First-principles data

1. rhombohedral Li3Sn4Se8 in R-3m: r2SCAN+rVV10 total spin moment 0.00 μB per formula unit
2. orthorhombic LiMgF3 in Imm2: r2SCAN meta-GGA total spin moment 0.00 μB per formula unit
3. orthorhombic K2PtPb in Cmcm: r2SCAN+rVV10 total spin moment 0.41 μB per formula unit
4. rhombohedral InAl(BO3)2 in R-3: r2SCAN meta-GGA total spin moment 0.00 μB per formula unit
5. tetragonal Pd2CoGa in I4/mmm: r2SCAN meta-GGA total spin moment 2.10 μB per formula unit
6. brownmillerite Sr2ScGaO5: r2SCAN+rVV10 total spin moment 0.00 μB per formula unit
7. monoclinic NaCu2O4 in P2/c: r2SCAN meta-GGA total spin moment 0.00 μB per formula unit
8. rhombohedral Hg2TaS2 in R-3m: vdW-DF-cx total spin moment 0.00 μB per formula unit
9. rhombohedral Sc4SeS2 in R-3m: r2SCAN meta-GGA total spin moment 0.00 μB per formula unit
10. triclinic MnTiV4O14 in P-1: r2SCAN+U (remark: the magnetic order is undecided) total spin moment 3.0 μB per formula unit
11. hexagonal ScMn6Si6 in P6/mmm: r2SCAN meta-GGA total spin moment 0.00 μB per formula unit
12. monoclinic Nb2V5Mo5 in C2/m: r2SCAN meta-GGA total spin moment 1.05 μB per formula unit
13. monoclinic La2AlCrO6 in C2/m: r2SCAN+U total spin moment 0.00 μB per formula unit
14. tetragonal FeCoPt2 in P4/mmm: r2SCAN meta-GGA total spin moment 6.0 μB per formula unit
15. LaCdIn in P63mc: r2SCAN meta-GGA total spin moment 0.00 μB per formula unit
16. hexagonal EuAuSb in P63/mmc: r2SCAN+D4 total spin moment 7.0 μB per formula unit